Computed values

[r2SCAN+U] Rb2Y2NpO6 (C2/m): total magnetic moment = 0.00 μB/formula unit
[DFT-r2SCAN] GdPaO4 (R-3m): total magnetic moment = 0.00 μB/formula unit
[DFT-HSE06] magnesium hafnate (R-3): total magnetic moment = 0.00 μB/formula unit
[DFT-PBEsol] Ta5Mn4Fe intermetallic (P4/mmm): total magnetic moment = 0.55 μB/formula unit
[DFT-r2SCAN] B2 ZrPd (Pm-3m): total magnetic moment = 0.00 μB/formula unit
[r2SCAN+rVV10] BaIr2 (P6/mmm): total magnetic moment = 0.00 μB/formula unit
[DFT-r2SCAN] SrNb6O16 (Cm): total magnetic moment = 0.00 μB/formula unit
[DFT-r2SCAN] ScGaAl2O6 (scandium gallium aluminum oxide) (R3): total magnetic moment = 0.00 μB/formula unit